## Au3Ta [#187]
PBEsol+SOC results
volume of the conventional unit cell: 68.22 Å³
number of atoms in the cell: 4